Simulation summary

We ran MACE-MPA-0 (machine-learned potential) on Rb2CuAuC4 (space group Pmmm) (remark: doubtful: it relaxed to a cell whose proportions differ from the given one's by over 8%) and found that its volume of the conventional unit cell (8 atoms) is 200.8 Å³.

We ran r2SCAN on LiPdSi (space group F$\bar{4}$3m) and found that its unit-cell volume is 186.1 Å³ and its number of atoms in the cell is 12.

When La$_2$Y$_7$ (space group P$\bar{3}$1m) is calculated with r2SCAN, the cell volume V is 311.6 Å³ and the number of atoms in the cell is 9.

When Sr$_2$MgMn$_2$P$_2$O$_2$ (space group I$\bar{4}$m2) is calculated with r2SCAN, the cell volume V is 312.8 Å³ and the number of formula units Z is 2.

We ran MS1 on Cd$_2$YSi$_2$ (space group I4/mmm) and found that its volume of the conventional unit cell (Z = 2) is 205.7 Å³.

When B$_4$P$_2$BiSb (space group P$\bar{4}$m2) is calculated with HSE06, the unit-cell volume is 119.4 Å³, the number of formula units Z is 1 and the volume per atom is 14.92 Å³.

When InAlPSb (space group P3m1) is calculated with PBE, the cell volume is 112.9 Å³, the number of atoms in the cell is 4 and the volume per atom is 28.23 Å³.

We ran PBE on GdNi (space group Pm$\bar{3}$m) and found that its cell volume is 39.70 Å³ and its number of atoms in the cell is 2.

We ran r2SCAN on CoNi2Al3 (space group P-3m1) and found that its cell volume V (Z = 1) is 69.62 Å³ and its volume per atom is 11.60 Å³.

When TaNbS4 (space group P-3m1) is calculated with optB88-vdW, the volume of the unit cell is 236.6 Å³ and the number of formula units Z is 2.

We ran SCAN on Co$_2$Zn$_2$Ge (space group P$\bar{3}$m1) and found that its volume of the conventional unit cell (5 atoms) is 65.24 Å³.

We ran TM on YCuO$_3$ (space group Pm$\bar{3}$m) and found that its unit cell volume (5 atoms) is 53.17 Å³.